First-principles data

formula; space group; case; functional; remark; result
Ag2Zr(SeO3)2F2; #64; Zr-on-Ag antisite defect, site 8d at 0.22 0 0; r2SCAN with HSE06 band edges; further charges may be stable; "transition level ε(3+/2+) measured from the VBM 1.35 eV; transition level ε(3+/2+) measured down from the CBM 2.41 eV; transition level ε(2+/+) measured from the VBM 1.44 eV; transition level ε(2+/+) measured down from the CBM 2.32 eV"
K2PbZn2S4; C2/m; -; r2SCAN+rVV10; -; enthalpy of formation -1.04 eV per atom
Pt3Ge; #12; -; r2SCAN; -; "occupation n_5d per Pt atom 9.0; Pt 5d-band center vs. EF (occupied states) -3.57 eV; occupation n_4s per Ge atom 1.5; Ge 4s-band center vs. EF (occupied states) -9.75 eV; occupation n_4p per Ge atom 2.6; Ge 4p-band center vs. EF (occupied states) -5.57 eV"
IrO3; R-3c; -; r2SCAN; -; "DOS at EF with SOC 0.36 per eV per atom; atomization energy per atom with SOC 4.36 eV per atom"
VIr3(111)/ZrRh3(111); -; -; r2SCAN+rVV10; -; "interface separation energy 5.79 J/m^2; minimum atom–atom distance between film and substrate 2.61 angstrom; contact potential across the interface 0.85 eV"
Ca2YC6; #139; -; r2SCAN; -; "lowest principal plasma energy 2.25 eV; plasma frequency anisotropy ωp,mid/ωp,max along the principal axes 1; solar absorptance αs (flat surface) 52 %; daylight transmittance at a film thickness of 10 nm 91 %; quasi-static Q_LSPR (−ε1/ε2) at 633 nm 0.49; reflectance (633 nm) 24 %"
CaY5S6; #12; -; r2SCAN; -; "visible light transmittance of a 10 nm film 83 %; hyperbolic bandwidth 0.00 eV; mean imaginary part of the interband dielectric function from 800 to 2500 nm 12"
Al2Se3; Imm2; at 600 K; r2SCAN+rVV10; -; "cubic force at classical thermal amplitudes (% of harmonic) 24; % of heat-carrying phonon scattering from 4ph processes 21; tunnelling contribution as a percentage of thermal conductivity 2"
Ag3Sn; I4/mmm; -; r2SCAN; -; "elastic stiffness constant C11 106 GPa; elastic stiffness constant C12 77.3 GPa; elastic stiffness constant C13 78.8 GPa; elastic stiffness constant C33 104 GPa; elastic stiffness constant C44 33.7 GPa; elastic stiffness constant C66 27.1 GPa"
YZr2Se; #129; no spin; r2SCAN; -; B0 80 GPa
Rb2Cu3ZnF12; #166; -; r2SCAN; -; "main component Vzz of the EFG tensor at Rb -0.45 ×10²¹ V/m²; Rb quadrupolar asymmetry parameter ηQ 0.26; absolute value of eQV_zz/h at the rubidium nucleus 1.44 MHz; Rb NQR frequency ν_NQR (highest line) 0.730 MHz; main component Vzz of the EFG tensor at Cu -9.08 ×10²¹ V/m²; Cu quadrupolar asymmetry parameter ηQ 0.07"
cuprous aluminum tetrabromide (CuAlBr4); #112; hole carriers; r2SCAN+SOC; The holes are so heavy that they may hop rather than move in bands, which the calculation assumes; "thermopower at 300 K for a doping level of 1e+18 cm⁻³ 673 uV/K; thermopower at 300 K for a doping level of 1e+19 cm⁻³ 476 uV/K; thermopower at 300 K for a doping level of 1e+20 cm⁻³ 285 uV/K; thermopower at 300 K for a doping level of 1e+21 cm⁻³ 138 uV/K"
LaRhCN; P4/nmm; -; r2SCAN; -; "main component Vzz of the EFG tensor at La -7.60 ×10²¹ V/m²; La quadrupolar asymmetry parameter ηQ 0.00; absolute value of eQV_zz/h at the lanthanum nucleus 37.9 MHz; La NQR frequency ν_NQR (highest line) 8.12 MHz; main component Vzz of the EFG tensor at Rh 4.57 ×10²¹ V/m²; Rh quadrupolar asymmetry parameter ηQ 0.00"
MgNiO2; #141; +1% biaxial strain in the (001) plane; r2SCAN; "not the ground state; without LO-TO splitting"; highest optical phonon frequency at Γ 518 cm-1
amorphous tin aluminum indium oxide (Al/(Sn+Al+In) = 0.39, In/(Sn+Al+In) = 0.05); -; -; r2SCAN+rVV10; "a learned potential made the glass; this method failed its lab check; its conductivities tend to be low"; kAF (T = 600 K) 1.03 W m⁻¹ K⁻¹
La2Co3; #164; -; r2SCAN+rVV10; -; theoretical density 6.64 g/cm^3